r2SCAN gives Hg<sub>3</sub>O<sub>2</sub>F<sub>2</sub> (P2<sub>1</sub>/c) a unit cell volume of 227.4 Å³ and a number of formula units Z of 2.

r2SCAN predicts that FeGeSe (P2<sub>1</sub>/c) has a unit cell volume of 185.3 Å³ and a number of atoms in the cell of 12.

HSEsol gives intermetallic InPd<sub>2</sub>Ga (Cmcm) a unit cell volume of 249.9 Å³, a number of formula units Z of 4 and a volume per atom of 15.62 Å³.

r2SCAN+rVV10 gives RbSeS<sub>2</sub> (P1) a unit cell volume (8 atoms) of 237.2 Å³ and a volume per atom of 29.65 Å³.

PBEsol predicts that K<sub>4</sub>LiAg<sub>3</sub>Ti<sub>2</sub>S<sub>8</sub> (P1) has a unit cell volume (18 atoms) of 426.5 Å³ and a volume per atom of 23.69 Å³.

BLYP predicts that Y2Hf2O7 (C2/m) has a unit cell volume (Z = 2) of 375.2 Å³.

PET-OMAD-S (machine-learned potential) predicts that InGa2AlAs4 (I-42m) has a unit cell volume of 385.0 Å³ and a number of atoms in the cell of 16.

PBE+D3(BJ) predicts that ordered W<sub>0.25</sub>Mo<sub>0.75</sub>Se<sub>2</sub> (Imm2) has a unit cell volume (24 atoms) of 474.5 Å³.

r2SCAN gives YScMg6 (P4/mmm) a unit cell volume of 193.0 Å³, a number of atoms in the cell of 8 and a volume per atom of 24.13 Å³.

PET-OMat-S (machine-learned potential) gives the lanthanum yttrium aluminum carbide La<sub>5</sub>YAl<sub>2</sub>C<sub>2</sub> (I4/mmm) a unit cell volume (Z = 2) of 545.9 Å³ and a volume per atom of 27.30 Å³.

r2SCAN predicts that Ti2GeC MAX phase (P63/mmc) has a unit cell volume (Z = 2) of 106.4 Å³.

MACE-MPA-0 (machine-learned potential) gives intermetallic CoRh<sub>3</sub>Ag<sub>2</sub>Cu<sub>2</sub> (P1) a unit cell volume of 114.4 Å³ and a number of atoms in the cell of 8.

PBEsol gives ZnFeO2 (Pmmm) a unit cell volume (4 atoms) of 38.69 Å³.

HSEsol gives D019 YAl3 (P63/mmc) a unit cell volume of 153.8 Å³, a number of atoms in the cell of 8 and a volume per atom of 19.23 Å³.

r2SCAN predicts that Cs<sub>2</sub>BrCl<sub>5</sub> (P2<sub>1</sub>/m) has a unit cell volume of 565.4 Å³, a number of formula units Z of 2 and a volume per atom of 35.34 Å³.

PBEsol gives intermetallic CoIr (P4/mmm) a unit cell volume of 24.31 Å³ and a number of formula units Z of 1.

PBEsol predicts that NaCl-type SrSe has a unit cell volume of 238.9 Å³, a number of formula units Z of 4 and a volume per atom of 29.86 Å³.

r2SCAN+rVV10 gives Cs<sub>7</sub>BaSiAs<sub>7</sub>S<sub>16</sub> (P1) a unit cell volume (32 atoms) of 955.5 Å³ and a volume per atom of 29.86 Å³.

rev-vdW-DF2 predicts that α-V<sub>2</sub>O<sub>5</sub> (Pmmn) has a unit cell volume (Z = 2) of 177.2 Å³ and a volume per atom of 12.65 Å³.

r2SCAN predicts that KLaWO5 (P212121) has a unit cell volume (Z = 4) of 554.2 Å³.

r2SCAN predicts that the tantalum manganese germanide Ta<sub>2</sub>Mn<sub>3</sub>Ge (P6<sub>3</sub>/mmc) has a unit cell volume of 167.3 Å³, a number of formula units Z of 2 and a volume per atom of 13.94 Å³.

r2SCAN gives the lanthanum palladium aluminum silicide La<sub>2</sub>Pd<sub>3</sub>Al<sub>4</sub>Si (P-4m2) a unit cell volume of 196.4 Å³ and a number of formula units Z of 1.

r2SCAN predicts that intermetallic CoSnAl<sub>2</sub> (Cmcm) has a unit cell volume of 254.0 Å³ and a number of formula units Z of 4.

PBEsol predicts that B2 NiGa (Pm-3m) has a unit cell volume (2 atoms) of 23.71 Å³ and a volume per atom of 11.86 Å³.